compound, space group, method, νd, polarization anisotropy of the absorption onset [eV], ε∞ (IPA), photovoltaic efficiency limit for an absorber thickness of 500 nm [%], α(589 nm) [per μm]
YGeSiH4BrF2, "P2/m, no. 10", r2SCAN with independent particles and HSE06's gap, 12.9, 1.64, 3.35, 1.4, 0.00